Simulation summary

DFT (PBEsol) predicts that cubic TaTi7N8 (Fm-3m, cubic) has a magnetic moment of 0.00 μB/formula unit.
DFT (r2SCAN) predicts that HfZrVTe6 (Cm) (remark: another spin order may be lower) has a total spin moment per formula unit of 1.78 μB.
DFT (r2SCAN) predicts that cubic Zn4Rh4Ba3 (I-43m, cubic) has a magnetic moment per formula unit of 0.00 μB.
r2SCAN+rVV10 predicts that InNbMoO7 (Pca21) has a total magnetic moment per formula unit of 0.00 Bohr magnetons.
MS-PBEl gives tetragonal Ga2Rh4CrCd (P4/mmm, tetragonal) a total spin moment of 0.00 μB/formula unit.
HSE12s predicts that trigonal Ir2YO6 (P-31m, trigonal) (remark: not the ground state) has a net magnetic moment of 3.00 μB/formula unit.
r2SCAN+rVV10 predicts that Cs2In2O3 (Pnc2) has a magnetic moment per formula unit of 0.00 μB.
DFT (r2SCAN) predicts that orthorhombic GaBaO3 (Cmcm, orthorhombic) has a total magnetic moment of 0.00 μB per formula unit.
hybrid DFT (HSE06) predicts that orthorhombic AlInP2 (Pmn21, orthorhombic) has a total magnetic moment of 0.00 μB/formula unit.
DFT (r2SCAN) predicts that AgIn3P2Se2 (P-4m2) has a total spin moment per formula unit of 0.00 μB.
r2SCAN+rVV10 gives orthorhombic Al2Te2S (Cmc21, orthorhombic) a M_tot of 0.00 μB per formula unit.
DFT (PBEsol) gives tetragonal Ga2NbTi8SbH3 (P4/mmm, tetragonal) a total spin moment of 0.00 μB per formula unit.
DFT (r2SCAN) predicts that Cs2BaMgH6 (Fm-3m) has a total spin moment of 0.00 μB per formula unit.
DFT (r2SCAN) gives monoclinic SrCaC2O6 (P21, monoclinic) a total spin moment of 0.00 μB per formula unit.
DFT (PBEsol) gives trigonal ReWSSe3 (P3m1, trigonal) a magnetic moment of 0.29 μB per formula unit.
DFT (r2SCAN) predicts that tetragonal Tl2CdSb (P4/nmm, tetragonal) has a net magnetic moment of 0.00 μB/formula unit.
r2SCAN+U gives orthorhombic Cu7Ca8SrF32 (Pmmm, orthorhombic) (remark: the magnetic order is undecided) a magnetic moment of 1.00 μB/formula unit.
DFT-LDA predicts that hexagonal MoVS2Se2 (P-6m2, hexagonal) has a net magnetic moment of 0.27 μB/formula unit.
r2SCAN+rVV10 gives orthorhombic HfCuCsS3 (Cmcm, orthorhombic) a total spin moment per formula unit of 0.00 μB.
r2SCAN+rVV10 predicts that trigonal Cu3Na3P2 (P-3m1, trigonal) has a total magnetic moment per formula unit of 0.00 μB.
r2SCAN+rVV10 predicts that orthorhombic Cr2Se2ClI (Pmm2, orthorhombic) has a net magnetic moment of 6.0 μB per formula unit.
DFT (PBE) predicts that rhombohedral Ni13Mg2Ca3 (R-3m, rhombohedral) has a total spin moment of 3.29 μB per formula unit.
r2SCAN+U gives monoclinic CeLaBr5 (P21/m, monoclinic) a total magnetic moment per formula unit of 2.00 μB.
DFT (r2SCAN) gives cubic ZnPtRhNi (F-43m, cubic) a magnetic moment per formula unit of 1.93 μB.